{"compound": "Al2InSc2", "space_group": "Cmmm", "method": "r2SCAN", "total magnetic moment [μB per formula unit]": 0.00}
{"compound": "W2Mo2TiHfO18", "space_group": "I4mm", "method": "HISS", "remark": "doubtful; another spin order may be lower", "total magnetic moment [μB per formula unit]": 4.00}
{"compound": "Ru2MoMn3", "space_group": "P4/mmm", "method": "LAK", "remark": "doubtful; another spin order may be lower", "total magnetic moment [μB per formula unit]": 7.39}
{"compound": "Cu2CdSiTe2Se2", "space_group": "C2", "method": "r2SCAN", "total magnetic moment [μB per formula unit]": 0.00}
{"compound": "CoY2MgO6", "space_group": "R-3", "method": "HSE06", "remark": "other calculations of this phase find no net moment", "total magnetic moment [μB per formula unit]": 1.0}
{"compound": "GaRhLi2", "space_group": "F-43m", "method": "PBEsol", "total magnetic moment [μB per formula unit]": 0.00}
{"compound": "Os3CeTl2O12", "space_group": "R-3m", "method": "r2SCAN", "total magnetic moment [μB per formula unit]": 0.00}
{"compound": "PuNaK2Br6", "space_group": "P2_1/c", "method": "r2SCAN+U", "total magnetic moment [μB per formula unit]": 5.0}
{"compound": "Ni2NbHf", "space_group": "P4/mmm", "method": "r2SCAN", "total magnetic moment [μB per formula unit]": 0.00}
{"compound": "CsReN2S", "space_group": "Pbcm", "method": "r2SCAN", "total magnetic moment [μB per formula unit]": 0.00}
{"compound": "HfGe2O6", "space_group": "C2/c", "method": "r2SCAN+rVV10", "total magnetic moment [μB per formula unit]": 0.00}
{"compound": "VHfO4", "space_group": "P2_1/c", "method": "r2SCAN", "total magnetic moment [μB per formula unit]": 1.00}
{"compound": "Pd2VTi2Mg", "space_group": "P4/mmm", "method": "r2SCAN", "total magnetic moment [μB per formula unit]": 0.00}
{"compound": "copper manganese tin selenide", "space_group": "Pmm2", "method": "PBE", "remark": "another spin order may be lower", "total magnetic moment [μB per formula unit]": 4.56}
{"compound": "Ni7Hf", "space_group": "P-6m2", "method": "r2SCAN", "remark": "another spin order may be lower", "total magnetic moment [μB per formula unit]": 2.47}
{"compound": "NiPtCoFe", "space_group": "Pmmm", "method": "LDA", "total magnetic moment [μB per formula unit]": 5.42}